DFT results

At the r2SCAN+rVV10 level, rock-salt LaSb (Fm-3m) shows a unit cell volume (8 atoms) of 278.7 Å³ and a volume per atom of 34.84 Å³.
At the DFT (r2SCAN) level, dilithium peroxide (#148) shows a unit cell volume (hexagonal axes) of 388.8 Å³ and a number of atoms in the cell of 36.
At the MACE-MPA-0 (machine-learned potential) level, double perovskite barium iron molybdenum oxide (#225) shows a unit cell volume (Z = 4) of 552.9 Å³.
At the BEEF-vdW level, Cd₂ZnS₂Te (#156) shows a unit cell volume (6 atoms) of 166.8 Å³.
At the DFT (r2SCAN) level, Mg₂CdTe₃ (#9) shows a unit cell volume of 820.6 Å³ and a number of atoms in the cell of 24.
According to DFT (PBEsol), Cu2SiO3 (Cmc21) (remark: doubtful: it relaxed to a cell whose proportions differ from the given one's by over 8%) has a unit cell volume of 282.3 Å³, a number of atoms in the cell of 24 and a volume per atom of 11.76 Å³.
According to DFT (PBEsol), FeMnS₃ (#11) has a unit cell volume (Z = 2) of 142.8 Å³.
At the DFT (PBEsol) level, MgGe₂O₅ (#55) shows a unit cell volume (Z = 4) of 324.1 Å³ and a volume per atom of 10.13 Å³.
According to DFT (r2SCAN), Hf3P4 (I-43d) has a unit cell volume (Z = 4) of 476.7 Å³ and a volume per atom of 17.03 Å³.
At the r2SCAN+rVV10 level, LuPtP (#216) shows a unit cell volume (12 atoms) of 224.4 Å³.
At the DFT (r2SCAN) level, LiY₄Ru₃ (#123) shows a unit cell volume of 162.3 Å³ and a number of formula units Z of 1.
According to r2SCAN+rVV10, Ca₂Zn₃Bi₄ (#64) has a unit cell volume of 932.4 Å³, a number of formula units Z of 4 and a volume per atom of 25.90 Å³.
At the DFT (PBEsol) level, LiGaSn₂O₆ (#146) shows a unit cell volume (hexagonal axes, 30 atoms) of 327.7 Å³.
At the DFT (r2SCAN) level, Ru₂NiCuAl₄ (#47) shows a unit cell volume (8 atoms) of 102.8 Å³.
At the MACE-MPA-0 (machine-learned potential) level, AlB₂N₂P (#44) shows a unit cell volume (Z = 2) of 111.6 Å³.
At the DFT (PBEsol) level, Nb₂WVO₈ (#35) shows a unit cell volume of 265.5 Å³, a number of atoms in the cell of 24 and a volume per atom of 11.06 Å³.
At the hybrid DFT (HSE06) level, Be2NiPdO6 (R3) shows a unit cell volume (hexagonal axes) of 279.7 Å³, a number of atoms in the cell of 30 and a volume per atom of 9.324 Å³.
According to DFT (r2SCAN), Na₃Mn₂PuSe₆ (#12) has a unit cell volume (24 atoms) of 559.0 Å³.
According to DFT (LDA), ZrSiN2 (Pmmn) has a unit cell volume of 77.50 Å³ and a number of formula units Z of 2.
According to optB88-vdW, zinc monoxide (#216) has a unit cell volume (Z = 4) of 97.42 Å³.
At the AM05 level, Mo2NiRh (Pmm2) shows a unit cell volume (4 atoms) of 53.98 Å³ and a volume per atom of 13.50 Å³.
According to hybrid DFT (HSE06), YCd₂SbO₆ (#146) has a unit cell volume (hexagonal axes) of 393.3 Å³, a number of formula units Z of 3 and a volume per atom of 13.11 Å³.
At the SevenNet-l3i5 (machine-learned potential) level, Y₃LuZn₂In₂ (#107) (remark: doubtful: it relaxed to a cell whose proportions differ from the given one's by over 8%) shows a unit cell volume (16 atoms) of 393.8 Å³.
According to DFT (r2SCAN), VCu₃ (#221) has a unit cell volume of 50.36 Å³ and a number of formula units Z of 1.